Simulation summary

1. tetragonal TiCoIr₂ [P4/mmm]: r2SCAN bulk modulus B_0 255 GPa
2. trigonal SrSiTeO₆ [P-31c]: r2SCAN formation enthalpy -2.31 eV atom⁻¹
3. Rb2S3 [Cmc21], electrons: HSE06+SOC 300 K Seebeck coefficient when doped to 1e+18 carriers per cubic centimeter -482 μV/K, 300 K Seebeck coefficient when doped to 1e+19 carriers per cubic centimeter -287 μV/K, 300 K Seebeck coefficient when doped to 1e+20 carriers per cubic centimeter -116 μV/K, 300 K Seebeck coefficient when doped to 1e+21 carriers per cubic centimeter -27 μV/K
4. triclinic CuTaF₈ [P-1]: r2SCAN+rVV10 maximum local moment m_max 1.18 μB, J_s 0.00 T, lowest energy among non-FM spin configurations, referenced to FM -111 meV per magnetic atom
5. W [Pm-3n]: PBEsol bulk modulus B_0 321 GPa; vs expt.: W (Im-3m): bulk modulus = 300 GPa (single crystal, from single-crystal elastic constants)
6. rhombohedral Ca₄Pt₂Ag [R-3m]: r2SCAN total DOS at the Fermi energy calculated with SOC 0.39 per eV per atom
7. P-6m2 MoP(10-11) on F-43m BN(110): r2SCAN+rVV10 (remark: this method failed a lab check: work of separation) interface separation energy 1.72 J/m²
8. rhombohedral Y₈GaP₃Se₄ [R-3m]: r2SCAN DOS(E_F) 0.27 per eV per atom
9. rhombohedral Ti₂AlC [R-3m]: r2SCAN zz component of the Ti electric-field-gradient tensor in its principal axis system 2.53 ×10²¹ V/m², quadrupole asymmetry parameter for titanium 0.00, absolute value of eQV_zz/h at the titanium nucleus 15.1 MHz, frequency of the uppermost Ti NQR line 3.24 MHz, zz component of the Al electric-field-gradient tensor in its principal axis system -4.86 ×10²¹ V/m², quadrupole asymmetry parameter for aluminum 0.00
10. Cd₀.₁₈₇₅Mg₀.₈₁₂₅S₀.₀₆₂₅Se₀.₉₃₇₅/Hg₀.₆₂₅Cd₀.₃₇₅S₀.₈₇₅Te₀.₁₂₅, pseudomorphic on InP(001): HSE06+SOC band offset CBM(second layer) − CBM(first layer) -1.585 eV, band offset VBM(first layer) − VBM(second layer) -0.911 eV, calculated band gap of the first layer 3.044 eV, calculated band gap of the second layer 0.548 eV
11. tetragonal Ag₈Zn₄Bi [I4/mmm]: r2SCAN total DOS at the Fermi energy calculated with SOC 0.31 per eV per atom
12. orthorhombic SrB₂O₄ [Pbcn]: r2SCAN with HSE06 band edges (remark: only lower bounds) p-type Fermi-level pinning energy relative to the valence band maximum 0.78 eV, depth of the n-type pinning level below E_C 1.14 eV
13. rhombohedral Rb₄SnBr₆ [R-3c]: r2SCAN+rVV10 formation enthalpy -1.69 eV atom⁻¹
14. orthorhombic Ti₂Sn₃ [Cmce]: r2SCAN magnetic moment 0.00 μB per atom
15. dilute alloy of Ir in Au: r2SCAN sensitivity of stacking-fault energy to solute concentration 6.148 mJ/m² per at.%, solute-free stacking fault energy 32.428 mJ/m², solute misfit volume -3.824 Å³
16. hexagonal LaNiPt₃B [P6/mmm]: r2SCAN total DOS at the Fermi energy calculated with SOC 0.39 per eV per atom, cohesive energy E_c including the spin-orbit interaction 5.75 eV atom⁻¹
17. monoclinic Pb₆S₅ [C2/m]: r2SCAN+rVV10 elastic shear modulus 19.3 GPa, Young's modulus (Y) 51.1 GPa, ν 0.32, ρ 7.78 g/cm3, modulus of hydrostatic compression 47.9 GPa, universal elastic anisotropy index 6.8
18. trigonal NaCrTe₂ [P-3m1]: HISS calculated band gap 0.74 eV
19. monoclinic InAl₄P₂As₃ [Cm], (010) face, d_slab = 8.0 Å: r2SCAN γ_surf 0.84 J/m²
20. Fe4Ag5 [I4/mmm]: MACE-MPA-0 (machine-learned potential) lowest zone-centre optic mode frequency (negative when imaginary) 57.06 cm⁻¹
21. film of cubic TiRu(100) on trirutile zinc antimonate (100): r2SCAN+rVV10 (remark: this method failed a lab check: work of separation) interface separation energy 4.35 J/m²
22. amorphous zirconia with a largely disordered PtSc metal gate, interfacial oxygen 4.5 nm⁻²: r2SCAN with HSE06 band edges (remark: a learned potential made the glass; doubtful) Schottky barrier Φ_p 4.189 eV
23. rhombohedral CuAl₄ [R-3m], (11-20) face, d_slab = 11.2 Å: LDA (remark: doubtful: it includes the strain energy of another functional's geometry) γ_surf 1.32 J/m²
24. tetragonal WMo₂Ni₂ [I4mm], [001] axis strained uniaxially by -2.4%: EAM (force field) (remark: doubtful: it relaxed to a cell whose proportions differ from the given one's by over 8%) mean atomic volume 14.1 Å³ per atom
25. tetragonal CsRb₄AgO₂Te [P4/mmm]: r2SCAN largest normal-mode wavenumber at the simulation cell's Brillouin-zone center 523.7 cm⁻¹, E_mix (ref. Cs₅AgO₂Te and Rb₅AgO₂Te, both P4/mmm) 2.146 meV/atom
26. tetragonal Sc₄Pd₁₅Bi [P4/mmm]: r2SCAN bare Drude plasma energy 3.37 eV, lowest unscreened intraband plasma energy over electric-field directions 2.83 eV, lowest plasmon frequency 9.11 eV, solar absorptivity of the opaque material 44 %, visible light transmittance of a 10 nm film 13 %, hyperbolic bandwidth 0.00 eV
27. film of monoclinic niobium diantimonide (20-1) on cubic ZrMo₂(110): r2SCAN+rVV10 interface separation energy 3.11 J/m², minimum distance across the interface d_min 2.72 Å, ΔΦ (film relative to the substrate) 0.852 eV
28. orthorhombic GdRuC₂ [Cmcm]: r2SCAN interband ε_2 at 0.5 eV 15, interband ε_2 at 0.75 eV 17, interband ε_2 at 1 eV 19, interband ε_2 at 1.25 eV 23, interband ε_2 at 1.5 eV 24, interband ε_2 at 2 eV 17
29. tetragonal Zn₂Cu [P4/nmm], (001)-plane biaxial strain: -1.2%: r2SCAN lowest zone-centre optic mode frequency (negative when imaginary) 79.65 cm⁻¹
30. orthorhombic Sc₃P₂ [Pnma], (101) face, terminated by Sc over Sc and ScP₂: r2SCAN γ_surf 1.35 J/m²
31. film of rhombohedral RbLuS₂(10-14) on orthorhombic iron disilicide (201): r2SCAN+rVV10 interface separation energy 1.10 J/m², minimum distance across the interface d_min 2.17 Å, interface dipole barrier -1.53 eV
32. monoclinic CaNiZn [C2/m]: r2SCAN zz component of the Ca electric-field-gradient tensor in its principal axis system -2.56 ×10²¹ V/m², quadrupole asymmetry parameter for calcium 0.10, absolute value of eQV_zz/h at the calcium nucleus 2.53 MHz, frequency of the uppermost Ca NQR line 0.541 MHz, zz component of the Ni electric-field-gradient tensor in its principal axis system 2.40 ×10²¹ V/m², quadrupole asymmetry parameter for nickel 0.48